{"compound": "Tl₂Mg₂Mo₃O₁₂", "space_group": "P2₁3", "method": "r2SCAN", "NN Mo–O separation [angstrom]": 1.75, "NN Mg–O separation [angstrom]": 2.04, "NN Tl–O separation [angstrom]": 2.93}
{"compound": "Fr2MgF4", "space_group": "I4/mmm", "method": "r²SCAN shifted to the HSE06 gap", "real part of the refractive index at 589 nm with the electric field perpendicular to c": 1.60, "n_c(589 nm)": 1.59}
{"compound": "Ta₃Ru", "space_group": "Immm", "method": "r²SCAN+SOC", "formation energy from the elements [eV/atom]": -0.29}
{"compound": "Rb₂BaO₂", "space_group": "P2₁/c", "method": "r²SCAN+SOC", "valence-band spin splitting Δ_v [meV]": 0.00, "spin-splitting parameter α of the valence band [eV Å]": 0.00, "spin splitting Δ_CB [meV]": 0.00, "CB spin-splitting coefficient α [eV Å]": 0.00}
{"compound": "Ba3BiAs", "space_group": "Cmcm", "method": "r²SCAN+rVV10", "formation energy from the elements [eV/atom]": -1.23}
{"compound": "I4/mmm Y₂BiO₂(101) on top of Pmmm KAuO₂(011)", "method": "r²SCAN+rVV10", "remark": "this method failed a lab check: work of separation", "work of separation [J/m²]": 1.77}
{"compound": "GaN(0001̄) contacted by Ag", "method": "r²SCAN with HSE06 band edges", "remark": "this method failed its lab check", "barrier height Φ_Bn [eV]": 3.09, "barrier height Φ_Bp [eV]": 0.06, "measured": "Ag on GaN: Schottky barrier for electrons 0.82 eV ((0001) face, laterally homogeneous, extrapolated to n=1, I/V)"}
{"compound": "Mn4P6N12S", "space_group": "I-43m", "method": "r2SCAN", "mean Bader basin volume V_Bader of Mn [Å3]": 12.4, "mean Bader basin volume V_Bader of P [Å3]": 3.4, "mean Bader basin volume V_Bader of N [Å3]": 15.4, "mean Bader basin volume V_Bader of S [Å3]": 31.7}
{"compound": "NaLi2B3C3", "space_group": "Pnma", "method": "r2SCAN", "net spin moment [μB per atom]": 0.00}
{"compound": "Mo2SeS3", "space_group": "P-6m2", "system": "Se vacancy, in the growth that favours it most", "method": "r²SCAN+rVV10 with HSE06 band edges", "E_f(q = 0, E_F = E_VBM) [eV]": 1.38, "E_f(q = -2, E_F = E_VBM) [eV]": 3.55}
{"compound": "HgZn₃Te₄", "space_group": "Pmn2₁", "method": "r²SCAN+rVV10", "shear modulus [GPa]": 21.2, "elastic modulus [GPa]": 55.7, "Poisson coefficient": 0.31, "density ρ [g cm⁻³]": 6.36, "inverse volume compressibility [GPa]": 49.7, "elastic anisotropy (universal index)": 0.28}
{"compound": "Sc4ZnC2Pb", "space_group": "P-6m2", "method": "r²SCAN-L", "formation energy from the elements [eV/atom]": -0.59}
{"compound": "Cu₂Fe₅Pd", "space_group": "Imm2", "method": "r2SCAN", "remark": "doubtful: it includes the strain energy of another functional's geometry", "formation energy from the elements [eV/atom]": 0.15}
{"compound": "SmZn₂", "space_group": "Imma", "method": "r2SCAN", "samarium 5d density of states at the Fermi energy per eV per samarium atom": 1.41, "zinc 3d density of states at the Fermi energy per eV per zinc atom": 0.014}
{"compound": "Cu₃In₂(PO₄)₄", "space_group": "P2₁/c", "method": "r2SCAN", "stiffness coefficient c46 [GPa]": -3.8}
{"compound": "Sc₂ZrZn", "space_group": "P4mm", "method": "PBEsol", "Debye temperature (elastic) [K]": 307.0}